Calculated properties

Within DFT-PBE, Al3 Cu1 Ni1 (space group I4mm) is found to have a unit cell volume of 136.3 Å³ and a number of atoms in the cell of 10. Ge1 O4 Sn3 (space group Cm) was studied in rev-vdW-DF2 (remark: doubtful: the cell's symmetry or starting geometry may have kept it from a lower structure), where its unit cell volume equals 274.5 Å³ and its number of atoms in the cell equals 16. Al1 Ga1 Pd2 Sr1 (space group I-4m2) was studied in DFT-PBEsol, where its unit cell volume equals 197.3 Å³ and its number of formula units Z equals 2. Within MACE-MPA-0 (machine-learned potential), C2 Cu1 Na1 (space group P4/mmm) is found to have a unit cell volume of 70.97 Å³, a number of formula units Z of 1 and a volume per atom of 17.74 Å³. Within DFT (r2SCAN), Sc6 Si1 Sn2 (space group P-62m) is found to have a unit cell volume of 202.1 Å³ and a number of atoms in the cell of 9. P2 Zr3 (space group Pnma) was studied in DFT (r2SCAN), where its unit cell volume (Z = 4) equals 375.4 Å³. Within DFT (r2SCAN), Cr1 Ge1 V6 (space group P-3) is found to have a unit cell volume (Z = 3) of 313.5 Å³. Cr1 Cu1 S4 Zr1 (space group P2) was studied in DFT (r2SCAN), where its unit cell volume (Z = 2) equals 261.4 Å³. Al1 B3 N1 Sb3 (space group R3m) was studied in TM, where its unit cell volume (hexagonal axes) equals 398.4 Å³ and its number of formula units Z equals 3. Hf1 Rh5 Ta2 (space group Pbam) was studied in DFT (r2SCAN), where its unit cell volume (16 atoms) equals 249.0 Å³. Within DFT (r2SCAN), Ag1 Cr1 Hf1 S4 (space group Imma) is found to have a unit cell volume (28 atoms) of 570.6 Å³. Au2 Na1 Rb1 (space group Fm-3m) was studied in DFT-PBE, where its unit cell volume equals 485.7 Å³, its number of formula units Z equals 4 and its volume per atom equals 30.36 Å³. Ca1 H6 Ti1 (space group R-3) was studied in DFT (LDA), where its unit cell volume (hexagonal axes) equals 225.8 Å³ and its number of formula units Z equals 3. Within DFT-PBEsol, Fe1 Mn2 N1 Pd1 (space group P4/mmm) is found to have a unit cell volume (5 atoms) of 55.91 Å³. Within HSE06+D3(BJ), Ti3Sn2S5Se5 (space group P3m1) is found to have a unit cell volume of 312.7 Å³ and a number of formula units Z of 1. BaCuO4 (space group P-1) was studied in DFT-PBEsol, where its unit cell volume (12 atoms) equals 169.6 Å³. Within DFT (r2SCAN), Al2 S5 Zn2 (space group P21) is found to have a unit cell volume of 373.9 Å³, a number of formula units Z of 2 and a volume per atom of 20.77 Å³. Ag2 Al1 Ga1 Te4 (space group I-4) was studied in PBE+D3, where its unit cell volume equals 495.1 Å³, its number of formula units Z equals 2 and its volume per atom equals 30.94 Å³. Within GFN1-xTB (tight binding), YIn3N4 (space group Pmmm) (remark: doubtful: the cell isn't fully relaxed) is found to have a unit cell volume of 48.30 Å³, a number of atoms in the cell of 8 and a volume per atom of 6.037 Å³. Cd5 Mg1 S4 Se1 Te1 (space group Cm) was studied in WC, where its unit cell volume (Z = 2) equals 629.7 Å³. Within DFT (r2SCAN), Hf1 Re1 Ti1 (space group Imma) is found to have a unit cell volume (12 atoms) of 211.1 Å³. Within DFT (r2SCAN), O6 Rb1 Ta1 W1 (space group Ima2) is found to have a unit cell volume of 562.7 Å³ and a number of formula units Z of 4. Within DFT (LDA), AlB2-type chromium diboride (remark: doubtful) is found to have a unit cell volume (Z = 1) of 21.50 Å³. CaCdTe2 (space group Pna21) was studied in r2SCAN+rVV10, where its unit cell volume (Z = 4) equals 483.4 Å³ and its volume per atom equals 30.21 Å³. YSc2In2N5 (space group I4mm) was studied in SevenNet-l3i5 (machine-learned potential), where its unit cell volume (Z = 2) equals 257.4 Å³ and its volume per atom equals 12.87 Å³. Within r2SCAN+rVV10, Cr1 K1 Te3 (space group Cmcm) is found to have a unit cell volume (Z = 4) of 620.6 Å³. Within DFT (r2SCAN), Mg4 Se3 Sn1 Te2 (space group Cm) is found to have a unit cell volume of 481.8 Å³ and a number of atoms in the cell of 20. Au1 Cu2 Ge1 (space group P4/mmm) was studied in DFT (r2SCAN), where its unit cell volume equals 57.52 Å³ and its number of formula units Z equals 1. Within hybrid DFT (HSE06), Al3 Fe2 Ga1 (space group C2) is found to have a unit cell volume of 148.9 Å³ and a number of formula units Z of 2. Within SCAN, Al1 As1 In1 Sb1 (space group Pmm2) is found to have a unit cell volume of 113.9 Å³ and a number of formula units Z of 1. Sr2Ca4N3 (space group C2/m) was studied in r2SCAN+rVV10, where its unit cell volume (18 atoms) equals 464.4 Å³ and its volume per atom equals 25.80 Å³. cubic strontium magnesium tungstate was studied in MACE-MPA-0 (machine-learned potential), where its unit cell volume (40 atoms) equals 517.7 Å³.